Computed values

Y3In3ZrSe8 (space group R-3m) was studied in r²SCAN+rVV10, where its minimum Zr–Se interatomic distance equals 2.73 Å, its minimum Y–Se interatomic distance equals 2.84 Å and its minimum In–Se interatomic distance equals 3.20 Å.